Simulation summary

- tetragonal Ruddlesden-Popper Sr3Hf2O7: DFT-PBE unit cell volume (24 atoms) 359.6 Å³, volume per atom 14.98 Å³
- Cs2Sn2O3 [Pmmn, No. 59]: DFT (LDA) unit cell volume 335.9 Å³, number of atoms in the cell 14
- FeZn [P4/mmm]: MACE-MPA-0 (machine-learned potential) cell volume (Z = 1) 25.58 Å³
- TiNbGe4 [F222, No. 22]: HISS unit cell volume 374.6 Å³, number of atoms in the cell 24, volume per atom 15.61 Å³
- ZrAuAl [F-43m, No. 216]: PET-OMAD-S (machine-learned potential) volume of the unit cell 244.6 Å³, number of atoms in the cell 12
- CsAgMgTe2 [I-4m2, No. 119]: DFT (r2SCAN) unit cell volume 339.7 Å³, number of formula units Z 2
- cubic double perovskite strontium aluminum tantalate: hybrid DFT (HSE06) cell volume V 470.8 Å³, number of atoms in the cell 40, volume per atom 11.77 Å³
- manganese selenide [Cmc21, No. 36]: r2SCANh volume of the conventional unit cell 203.7 Å³, number of formula units Z 4
- Mg2Sc2Ni [Fmmm, No. 69]: r2SCAN+rVV10 (remark: doubtful: the k-mesh, or the interpolation on it, may be too coarse) unit cell volume (20 atoms) 402.1 Å³
- stannous pyrophosphate [P-1, No. 2]: r2SCAN+rVV10 cell volume 337.3 Å³, number of atoms in the cell 22
- dicalcium germanide [Pnma, No. 62]: r2SCANh cell volume (Z = 4) 334.0 Å³
- ZrRh [Cmcm, No. 63]: DFT (r2SCAN) conventional cell volume (Z = 8) 289.3 Å³, volume per atom 18.08 Å³
- Cr4GaTe4Se4 [F-43m, No. 216]: SevenNet-0 (machine-learned potential) conventional cell volume (52 atoms) 1367 Å³, volume per atom 26.30 Å³
- Y2B3C5 [Amm2, No. 38]: DFT-PBE cell volume V 201.6 Å³, number of formula units Z 2, volume per atom 10.08 Å³
- Ca5Ga12(OH)8S12Cl2 [P-3m1, No. 164]: HSE06+D3 conventional cell volume 802.3 Å³, number of formula units Z 1
- KInSe2 [P-3m1]: optB88-vdW cell volume V (4 atoms) 111.2 Å³, volume per atom 27.80 Å³